{"formula": "Ir6MoHf", "sg": "P4/mmm, no. 123", "xc": "r2SCAN", "electric field gradient asymmetry η at the hafnium nucleus": 0.00, "principal EFG component V_zz at the Mo site [×10²¹ V/m²]": 1.05, "electric field gradient asymmetry η at the molybdenum nucleus": 0.00}
{"formula": "AlCu3Te4", "sg": "P-43m, no. 215", "xc": "r2SCAN", "electric field gradient asymmetry η at the tellurium nucleus": 0.00}
{"formula": "Ba2B12H12", "sg": "Fm-3, no. 202", "xc": "r2SCAN", "electric field gradient asymmetry η at the hydrogen nucleus": 0.11, "H quadrupolar coupling magnitude [MHz]": 0.128, "maximum hydrogen nuclear quadrupole resonance (NQR) frequency [MHz]": 0.099}